When orthorhombic cesium ferrate(VI) (Pnma) is calculated with r²SCAN+U, the field gradient Vzz (Fe) is 0.27 ×10²¹ V/m² and the field gradient's asymmetry (Fe) is 0.62.